With r2SCAN+rVV10, we obtain for C12H20N4O12P4 in P-1, triclinic a theoretical bandgap of 3.78 eV.

With r2SCAN+rVV10, we obtain for CaCl6Sb in C2/m, monoclinic a theoretical bandgap of 0.36 eV.

Calculations on O17Ti9 in P-1, triclinic with HSE yield a theoretical bandgap of 1.28 eV.

Calculations on C6H16O4SSn in P-1, triclinic with r2SCAN+rVV10 yield a theoretical bandgap of 5.13 eV.

With r²SCAN, we obtain for Mg2O4V in C2/m, monoclinic a theoretical bandgap of 0.99 eV.

Calculations on AmCu2La3O8 in P4mm, tetragonal with HSE yield a theoretical bandgap of 0.00 eV.

With DD-r2SCANH, we obtain for barium hexafluoronickelate(IV) in R-3m, rhombohedral (+1.5% equibiaxial strain in (0001)) a theoretical bandgap of 5.97 eV.

With HSE, we obtain for EuLiO9P3 in P-1, triclinic a theoretical bandgap of 3.10 eV.

Calculations on tribarium tungstate in P21/c, monoclinic with HSE yield a theoretical bandgap of 4.27 eV.

Calculations on BeMgO2 in I-42d, tetragonal with HSE yield a theoretical bandgap of 6.51 eV.

With r²SCAN, we obtain for Fe5Ni6Si in C2/m, monoclinic a theoretical bandgap of 0.00 eV.

With PBE0-1/3, we obtain for Ca4O5S3Sn2 in Pm, monoclinic a theoretical bandgap of 3.20 eV.

With HSE, we obtain for Na4SnSi2Se6 in C2 a theoretical bandgap of 2.33 eV.

With HSE, we obtain for GdSiBO5 in P31 a theoretical bandgap of 7.10 eV.

With HSE, we obtain for LiTaPtZn in F-43m a theoretical bandgap of 1.10 eV.

Calculations on Ca2O7Rh2 in Fd-3m, cubic with HSE yield a theoretical bandgap of 0.00 eV.